{"compound": "Y2Ge", "space_group": "P-62m", "method": "DFT-r2SCAN", "unit cell volume [Å³]": 232.7, "number of formula units Z": 3}
{"compound": "HfRh2Cu", "space_group": "P4/mmm", "method": "PET-MAD-S 1.6 (machine-learned potential)", "unit cell volume [Å³]": 58.20, "number of formula units Z": 1, "volume per atom [Å³]": 14.55}
{"compound": "Li2MnCl4", "space_group": "I-4", "method": "DFT-PBEsol", "unit cell volume [Å³]": 327.1, "number of atoms in the cell": 14}
{"compound": "BaI2", "space_group": "R-3m", "method": "rVV10", "unit cell volume (hexagonal axes, 18 atoms) [Å³]": 895.8}
{"compound": "MgTaN2", "space_group": "R-3m", "method": "AM05", "unit cell volume (hexagonal axes) [Å³]": 123.1, "number of atoms in the cell": 12, "volume per atom [Å³]": 10.26}
{"compound": "Ba2(O2)F2", "space_group": "C2/m", "method": "r²SCAN+rVV10", "unit cell volume (Z = 2) [Å³]": 212.8}
{"compound": "ordered CdSn0.5Ge0.5PBi", "space_group": "C2", "method": "DFT-PBEsol", "unit cell volume [Å³]": 461.7, "number of atoms in the cell": 16}
{"compound": "Bi2InO4F", "space_group": "P4/mmm", "method": "DFT-r2SCAN", "unit cell volume [Å³]": 118.7, "number of atoms in the cell": 8}
{"compound": "Tl2InTaCl8", "space_group": "P2/m", "method": "r²SCAN+rVV10", "unit cell volume (Z = 1) [Å³]": 377.4}
{"compound": "K8Ni2Mo3O16", "space_group": "P1", "method": "r²SCAN+U", "unit cell volume [Å³]": 558.2, "number of formula units Z": 1}
{"compound": "Zr3TaSi4C8", "space_group": "P1", "method": "DFT-PBEsol", "unit cell volume (16 atoms) [Å³]": 198.3}
{"compound": "disilicon dinitride oxide", "space_group": "Cmc21", "method": "DFT-r2SCAN", "unit cell volume (Z = 4) [Å³]": 237.4}
{"compound": "PtNiGeSi", "space_group": "P4mm", "method": "PET-OMat-S (machine-learned potential)", "unit cell volume [Å³]": 56.47, "number of atoms in the cell": 4}
{"compound": "Ag4Te3S8", "space_group": "R-3m", "method": "DFT-r2SCAN", "unit cell volume (hexagonal axes, Z = 3) [Å³]": 1047, "volume per atom [Å³]": 23.27}
{"compound": "Ge2BiGaTe5", "space_group": "Cm", "method": "rev-vdW-DF2", "unit cell volume (18 atoms) [Å³]": 583.6}
{"compound": "NiCu6", "space_group": "C2/m", "method": "EAM (force field)", "unit cell volume (Z = 2) [Å³]": 164.5}
{"compound": "lead sulfide", "space_group": "P63/mmc", "method": "r²SCAN+rVV10", "unit cell volume [Å³]": 106.1, "number of atoms in the cell": 4}
{"compound": "scandium(III) selenide", "space_group": "Fddd", "method": "DFT-r2SCAN", "unit cell volume [Å³]": 1939, "number of formula units Z": 16}
{"compound": "CeTi2Te6", "space_group": "R-3", "method": "DFT-r2SCAN", "unit cell volume (hexagonal axes) [Å³]": 872.1, "number of formula units Z": 3}
{"compound": "wurtzite beryllium sulfide", "space_group": "P63mc", "method": "DFT-PBE", "unit cell volume (Z = 2) [Å³]": 58.40}
{"compound": "NaFe3Ir4O12", "space_group": "Immm", "method": "PBE+U", "unit cell volume [Å³]": 443.2, "number of formula units Z": 2}
{"compound": "KCuS", "space_group": "Cmcm", "method": "DFT-PBEsol", "unit cell volume [Å³]": 361.8, "number of atoms in the cell": 12, "volume per atom [Å³]": 30.15}
{"compound": "ScPb2BiO6", "space_group": "P4/mmm", "method": "DFT (LDA)", "unit cell volume [Å³]": 138.5, "number of formula units Z": 1, "volume per atom [Å³]": 13.85}
{"compound": "SbN2SeS", "space_group": "C2/m", "method": "rVV10", "unit cell volume [Å³]": 492.6, "number of formula units Z": 4, "volume per atom [Å³]": 24.63}
{"compound": "iron carbodiimide", "space_group": "P-6m2", "method": "DFT-PBEsol", "unit cell volume [Å³]": 77.32, "number of atoms in the cell": 8, "volume per atom [Å³]": 9.664}
{"compound": "β′-AgZn", "space_group": "Pm-3m", "method": "DFT-PBEsol", "unit cell volume (2 atoms) [Å³]": 30.17}
{"compound": "antiperovskite lithium oxybromide", "space_group": "Pm-3m", "method": "DFT-r2SCAN", "unit cell volume (Z = 1) [Å³]": 61.75}
{"compound": "K2PdC2", "space_group": "P-3m1", "method": "rSCAN", "unit cell volume [Å³]": 119.1, "number of formula units Z": 1}
{"compound": "ordered Ba1.5Sr0.5Au2Sn", "space_group": "C2", "method": "DFT-r2SCAN", "unit cell volume (20 atoms) [Å³]": 595.5}
{"compound": "Pb3S2Se", "space_group": "P-3m1", "method": "PET-OMat-S (machine-learned potential)", "unit cell volume [Å³]": 168.1, "number of atoms in the cell": 6}
{"compound": "ordered ZnTe0.5Se0.5", "space_group": "P-6m2", "method": "SevenNet-l3i5 (machine-learned potential)", "unit cell volume (12 atoms) [Å³]": 382.1, "volume per atom [Å³]": 31.84}
{"compound": "La3Ag2In", "space_group": "P4/mmm", "method": "DFT-r2SCAN", "unit cell volume [Å³]": 173.0, "number of formula units Z": 1}